MgZnO2 (space group I41/amd), gap: G0W0, wavelength: 589, thickness: 500 | r2SCAN with independent particles and G0W0's gap, at 589 nm | refractive index at 589 nm (for photon energies below the direct gap): 1.86 | refractive-index anisotropy Δn at 589 nm (when below the direct energy gap): 0.025